{"formula": "Ti₂Fe₃Ge", "sg": "P6₃/mmc", "xc": "r2SCAN", "absorptive part of the interband relative permittivity at 0.5 eV": 71, "absorptive part of the interband relative permittivity at 0.75 eV": 57, "absorptive part of the interband relative permittivity at 1 eV": 47, "absorptive part of the interband relative permittivity at 1.25 eV": 38, "absorptive part of the interband relative permittivity at 1.5 eV": 33, "absorptive part of the interband relative permittivity at 2 eV": 26}
{"formula": "GaSi₂GeC₃N", "sg": "Pm", "xc": "SCAN", "remark": "doubtful: it includes the strain energy of another functional's geometry", "enthalpy of mixing ΔH_mix from the Pm end members GaSi₃C₃N and GaGe₃C₃N [meV per atom]": -14.43}
{"formula": "VPd9Au2", "sg": "P4/mmm", "xc": "r2SCAN", "V/N [Å^3/atom]": 15.2}
{"formula": "NaGeBr₃", "sg": "R3c", "xc": "HSE06", "calculated electronic band gap [eV]": 2.75}